DFT-r2SCAN run on LaIrC (P42/mmc) finished: unit cell volume = 114.7 Å³, number of atoms in the cell = 6